Computed values

At the r²SCAN level, Pb$_{2}$Cu$_{7}$(AsO$_{4}$)$_{6}$ (P$\bar{1}$) shows a C11 of 152 GPa, a C12 of 59.7 GPa, a C13 of 57.5 GPa, a C22 of 130 GPa, a C23 of 67.5 GPa and a C33 of 165 GPa.